r2SCAN gives RhPt9Sn2 (space group P4/mmm) a plasma frequency ω$_{p}$ of 3.58 eV, an rms electron group velocity at E$_{F}$ of 3.01 ×10⁵ m/s, a ρ$_{0λ}$ product of 13.7 ×10⁻¹⁶ Ω m², a lowest Drude plasma frequency of 2.65 eV, a largest intraband plasma frequency of 3.97 eV and a resistivity × MFP along the best axis of 11.7 ×10⁻¹⁶ Ω m².